[r2SCAN meta-GGA] CaIn4LaRh2 in Amm2: energy above hull = 0.0 meV/atom, cohesive energy = 4.02 eV/atom, states at Fermi level = 0.40 per eV per atom, unenhanced Sommerfeld coefficient = 7.60 mJ/(mol K²), density = 7.72 g/cm³
[PET-OMAD-S (machine-learned potential)] CaMg2Sb2 in P-3m1, at 2 GPa: entropy at 298.15 K = 174.05 J/(mol K)
[PBEsol+DMFT] Co2Ge2PdPt in Amm2, pressure: 1.5 GPa: electronic heat capacity coefficient γ = 31.032 mJ/(mol K²)
[PET-MAD, harmonic, on a structure that the potential relaxed and DFT didn't] BaZnTi2N4 in P213: ratio of the lowest phonon gap's upper edge to its lower (1 if there is no gap) by a learned potential = 1.11, zero-point energy by a learned potential = 65.5 meV per atom, vibrational entropy at 298 K by a learned potential = 169.6 J/(mol K)
[r2SCAN meta-GGA] TiBi2 in Fddd: energy above hull = 2 meV/atom, cohesive energy = 3.24 eV/atom, states at Fermi level = 0.40 per eV per atom, unenhanced Sommerfeld coefficient = 2.82 mJ/(mol K²), density = 10.61 g/cm³, formation energy with spin-orbit coupling = -0.111 eV/atom
[r2SCAN meta-GGA] Zn2As2O7 in C2/c: isochoric heat capacity (50 K) = 40 J/(mol K), isochoric heat capacity (100 K) = 95 J/(mol K), isochoric heat capacity (200 K) = 165 J/(mol K), isochoric heat capacity (298 K) = 202 J/(mol K), isochoric heat capacity (600 K) = 249 J/(mol K), isochoric heat capacity (1000 K) = 264 J/(mol K)
[PBEsol+DMFT] FeLaSb2 in P4/nmm (remark: not the ground state): electronic heat capacity coefficient γ = 14.980 mJ/(mol K²)
[PBEsol+DMFT] bismuth nickelate (BiNiO3) in Imma: electronic heat capacity coefficient γ = 13.250 mJ/(mol K²)
[r²SCAN, harmonic] GaGe2NaO6 pyroxene: ratio of the lowest phonon gap's upper edge to its lower (1 if there is no gap) by r2SCAN = 1.23, zero-point energy by r2SCAN = 72.5 meV per atom, vibrational entropy at 298 K by r2SCAN = 187 J/(mol K)
[r2SCAN meta-GGA] CePt2Y in Amm2: energy above hull = 7 meV/atom, cohesive energy = 6.14 eV/atom, states at Fermi level = 0.92 per eV per atom, unenhanced Sommerfeld coefficient = 8.72 mJ/(mol K²), density = 11.19 g/cm³, formation energy with spin-orbit coupling = -1.242 eV/atom
[PBEsol+DMFT] Mo2Se2Te4V in P3m1: electronic heat capacity coefficient γ = 22.068 mJ/(mol K²)
[r2SCAN meta-GGA] Ca2RhSn6 in Amm2: energy above hull = 84 meV/atom, cohesive energy = 3.66 eV/atom, states at Fermi level = 0.51 per eV per atom, unenhanced Sommerfeld coefficient = 10.89 mJ/(mol K²), density = 6.15 g/cm³, formation energy with spin-orbit coupling = -0.419 eV/atom
[PBEsol+DMFT] CoInRhSc in F-43m: electronic heat capacity coefficient γ = 2.260 mJ/(mol K²)
[PBEsol+DMFT] L12 Rh3V: electronic heat capacity coefficient γ = 6.524 mJ/(mol K²)
[PBEsol+DMFT] Pd5Ti3 in P4/mmm, (001) in-plane biaxial strain of +3%: electronic heat capacity coefficient γ = 13.456 mJ/(mol K²)
[r²SCAN+rVV10] amorphous La0.46Hf0.38Si0.16OxNy (N/(N+O) = 0.06) (remark: a learned potential made the glass): vibrational entropy at 300 K = 2.66 k_B per atom, zero-point energy = 65.8 meV/atom
[r²SCAN+U] CoF6Rh in P-1: vibrational entropy (50 K) = 12.0 J/(mol K), vibrational entropy (100 K) = 45.6 J/(mol K), vibrational entropy (200 K) = 118.4 J/(mol K), vibrational entropy (298 K) = 178.4 J/(mol K), vibrational entropy (600 K) = 302.4 J/(mol K), vibrational entropy (1000 K) = 400.8 J/(mol K)
[PBEsol+DMFT] AuTi, (100) thin film, approximately 14 Å thick, with Cu on the outermost Au sites: electronic heat capacity coefficient γ = 13.306 mJ/(mol K²)
[r2SCAN meta-GGA] CPrRh3 in Pm-3m: energy above hull = 12 meV/atom, states at Fermi level = 0.14 per eV per atom, unenhanced Sommerfeld coefficient = 1.65 mJ/(mol K²), density = 10.21 g/cm³
[r²SCAN+rVV10] CoNiTe4 in P2/m: energy above hull = 0.0 meV/atom, cohesive energy = 3.54 eV/atom, states at Fermi level = 0.35 per eV per atom, unenhanced Sommerfeld coefficient = 4.98 mJ/(mol K²), density = 7.67 g/cm³, formation energy with spin-orbit coupling = -0.223 eV/atom
[r2SCAN meta-GGA] SbSc5Sn2 in I4/mcm: energy above hull = 92 meV/atom, cohesive energy = 4.38 eV/atom, states at Fermi level = 0.79 per eV per atom, unenhanced Sommerfeld coefficient = 14.96 mJ/(mol K²), density = 5.17 g/cm³, formation energy with spin-orbit coupling = -0.734 eV/atom
[PBEsol+DMFT] BN3Ti4 in Pm-3m, constrained to the Hf4BN3 lattice: electronic heat capacity coefficient γ = 10.920 mJ/(mol K²)
[r²SCAN+rVV10] PdSe6Ti2 in C2/m: energy above hull = 123 meV/atom, cohesive energy = 4.24 eV/atom, states at Fermi level = 0.26 per eV per atom, unenhanced Sommerfeld coefficient = 5.49 mJ/(mol K²), density = 5.68 g/cm³
[harmonic phonons (r²SCAN+U, with PBEsol+U's Born charges)] Na2NiHfO4 in P2/m: ratio of the lowest phonon gap's upper edge to its lower (1 if there is no gap) by r2SCAN+U = 1, zero-point energy by r2SCAN+U = 58.0 meV per atom, vibrational entropy at 298 K by r2SCAN+U = 164.8 J/(mol K), harmonic heat capacity at 298 K by r2SCAN+U = 162.4 J/(mol K)